First-principles data

Compound & Symmetry & Case & Method & Result \\
\hline
orthorhombic Zr4RhSi & Cmmm & spin-orbit: if heavy & phonons alone in r2SCAN, at 300 K & phonon-limited resistivity at 300 K in r2SCAN, with any correction for spin-orbit coupling 179.59 μΩ cm; mean free path of electrons at 300 K in r2SCAN, with any correction for spin-orbit coupling 1.7 nm \\
BaSe2S & P-421m & Ca substituting for Ba, 1 in 8 & GGA-PBEsol & substitution energy 0.77 eV \\